Computed values

monoclinic OsCuTlCl6 (space group C2, No. 5) by r2SCAN+rVV10 => energy above hull 85 meV/atom, cohesive energy 3.33 eV/atom, density 4.74 g/cm³, formation energy with spin-orbit coupling -0.767 eV/atom
FrLiLa2O4 (space group Cmcm) by r²SCAN => energy above hull 0.0 meV/atom, density 6.57 g/cm³, formation energy with spin-orbit coupling -2.898 eV/atom
trigonal PtNaCsF6 (space group P312, No. 149) by r²SCAN => energy above hull 28 meV/atom, cohesive energy 3.74 eV/atom, density 4.28 g/cm³, formation energy with spin-orbit coupling -2.344 eV/atom
orthorhombic ScAuGeS3 (space group Cmcm, No. 63) by r²SCAN => energy above hull 96 meV/atom, cohesive energy 4.34 eV/atom, density 5.45 g/cm³, formation energy with spin-orbit coupling -0.965 eV/atom
monoclinic NpYLi2Cl8 (space group P2/m, No. 10) by r2SCAN+rVV10 => energy above hull 76 meV/atom, cohesive energy 4.29 eV/atom, density 3.44 g/cm³, formation energy with spin-orbit coupling -2.358 eV/atom
triclinic KSbIF3 (space group P-1, No. 2) by r²SCAN => energy above hull 0.0 meV/atom, cohesive energy 3.49 eV/atom, density 4.19 g/cm³, formation energy with spin-orbit coupling -2.261 eV/atom
monoclinic Y5CsS8 (space group C2/m, No. 12) by r2SCAN+rVV10 => energy above hull 21 meV/atom, cohesive energy 5.71 eV/atom, density 3.67 g/cm³
triclinic W2CuSmO8 (space group P-1, No. 2) by r²SCAN (remark: 4f levels left out) => energy above hull 20 meV/atom, density 7.58 g/cm³, formation energy with spin-orbit coupling -2.433 eV/atom
trigonal RhMgRbCl6 (space group P312, No. 149) by r2SCAN+rVV10 => energy above hull 31 meV/atom, cohesive energy 3.48 eV/atom, density 2.85 g/cm³
tetragonal LiRb5O2Se (space group P4/mmm, No. 123) by r2SCAN+rVV10 => energy above hull 34 meV/atom, cohesive energy 2.87 eV/atom, density 3.30 g/cm³
rhombohedral CuCsF6 (space group R-3m, No. 166) by r²SCAN => energy above hull 35 meV/atom, cohesive energy 2.87 eV/atom, density 3.81 g/cm³
rhombohedral CaSrAsBr (space group R3m, No. 160) by r2SCAN+rVV10 => energy above hull 12 meV/atom, cohesive energy 3.99 eV/atom, density 3.89 g/cm³
orthorhombic CuYBaSe3 (space group Cmcm, No. 63) by r2SCAN+rVV10 => energy above hull 0.0 meV/atom, cohesive energy 4.99 eV/atom, density 5.73 g/cm³
monoclinic potassium hexaiodotechnetate (space group P21/c, No. 14) by r2SCAN+rVV10 => energy above hull 0.0 meV/atom, cohesive energy 2.81 eV/atom, density 4.53 g/cm³, formation energy with spin-orbit coupling -0.887 eV/atom
tetragonal CdCu2BaF8 (space group I422, No. 97) by r²SCAN => energy above hull 30 meV/atom, cohesive energy 4.07 eV/atom, density 5.19 g/cm³
triclinic C14H9O10S2Yb (space group P-1, No. 2) by r2SCAN+rVV10 => energy above hull 189 meV/atom, cohesive energy 5.32 eV/atom, density 2.54 g/cm³, formation energy with spin-orbit coupling -0.714 eV/atom
orthorhombic ordered In1.5Ga0.5O3 (space group Cmc21, No. 36) by r²SCAN => energy above hull 83 meV/atom, cohesive energy 4.54 eV/atom, density 6.99 g/cm³
rhombohedral Sr4P2IBr (space group R-3m, No. 166) by r2SCAN+rVV10 => energy above hull 1 meV/atom, cohesive energy 3.98 eV/atom, density 3.93 g/cm³, formation energy with spin-orbit coupling -1.751 eV/atom
FeGaF6 (space group R-3) by r2SCAN+U => energy above hull 7 meV/atom, density 4.12 g/cm³
MnNpCl5 (space group C2/c) by r2SCAN+U => energy above hull 112 meV/atom, density 3.33 g/cm³
monoclinic C18H12Br2 (space group P21/c, No. 14) by r2SCAN+rVV10 => energy above hull 167 meV/atom, cohesive energy 5.27 eV/atom, density 1.90 g/cm³
Li3Np2PuSe6 (space group C2/m) by r²SCAN => energy above hull 4 meV/atom, cohesive energy 4.41 eV/atom, density 6.81 g/cm³, formation energy with spin-orbit coupling -1.748 eV/atom
monoclinic C19H12INO (space group P21, No. 4) by r2SCAN+rVV10 => energy above hull 281 meV/atom, cohesive energy 5.36 eV/atom, density 1.78 g/cm³, formation energy with spin-orbit coupling 0.042 eV/atom
cubic AgKFr2F6 (space group Fm-3m, No. 225) by r²SCAN => energy above hull 0.0 meV/atom, density 5.85 g/cm³, formation energy with spin-orbit coupling -2.344 eV/atom